{"formula": "Ir2CoNi", "sg": "I-4m2", "case": "(100) facet, 3.6 Å thick layer", "xc": "PBEsol+DMFT", "Sommerfeld parameter γ [mJ/(mol K²)]": 46.96}
{"formula": "Ti4Te5S3", "sg": "Cm", "xc": "PBEsol+DMFT", "Sommerfeld parameter γ [mJ/(mol K²)]": 11.58}
{"formula": "Pd2AuSi4", "sg": "R-3m", "case": "(11-20) surface, 9.7 Å film", "xc": "PBEsol+DMFT", "Sommerfeld parameter γ [mJ/(mol K²)]": 5.929}
{"formula": "SrRhO", "sg": "P42/mmc", "xc": "PBEsol+DMFT", "Sommerfeld parameter γ [mJ/(mol K²)]": 12.555}
{"formula": "Sc8FeCu2", "sg": "C2/m", "case": "(110) facet, 4.5 Å thick layer", "xc": "PBEsol+DMFT", "Sommerfeld parameter γ [mJ/(mol K²)]": 27.10}
{"formula": "L21 TaCo2Al", "case": "(110) in-plane biaxial strain of +2%, no out-of-plane cell relaxation", "xc": "PBEsol+DMFT", "Sommerfeld parameter γ [mJ/(mol K²)]": 21.404}
{"formula": "Fe2Al3", "sg": "P-3m1", "xc": "PBEsol+DMFT", "remark": "not the ground state", "Sommerfeld parameter γ [mJ/(mol K²)]": 36.805}
{"formula": "1T-VTe2", "sg": "P-3m1", "xc": "PBEsol+DMFT", "Sommerfeld parameter γ [mJ/(mol K²)]": 17.868}